Calculated properties

EAM (force field) predicts that C15 ZrW<sub>2</sub> has a unit cell volume of 444.3 Å³ and a number of formula units Z of 8.
SevenNet-l3i5 (machine-learned potential) gives Sc3VO6 in R3 a unit cell volume (hexagonal axes, Z = 3) of 350.6 Å³ and a volume per atom of 11.69 Å³.
r2SCAN predicts that SrCaCu<sub>2</sub>Sb<sub>2</sub> in #164 has a unit cell volume (6 atoms) of 148.1 Å³.
PET-OMat-S (machine-learned potential) gives ScZr4NbSi4 in P4/m a conventional cell volume (Z = 1) of 183.3 Å³ and a volume per atom of 18.33 Å³.
MACE-MPA-0+D3(BJ) (machine-learned potential) predicts that LaTaO<sub>4</sub> (lanthanum orthotantalate) in #125 has a unit-cell volume of 165.7 Å³, a number of formula units Z of 2 and a volume per atom of 13.81 Å³.
SevenNet-0 (machine-learned potential) gives SrPtO<sub>3</sub> in #148 a unit cell volume (hexagonal axes, Z = 6) of 430.7 Å³.
rev-vdW-DF2 predicts that Ta<sub>3</sub>SeI<sub>3</sub>Br<sub>4</sub> in #156 has a cell volume of 308.2 Å³, a number of atoms in the cell of 11 and a volume per atom of 28.02 Å³.
r2SCAN gives Li<sub>2</sub>MgZrO<sub>4</sub> in #119 a unit cell volume of 158.2 Å³, a number of atoms in the cell of 16 and a volume per atom of 9.890 Å³.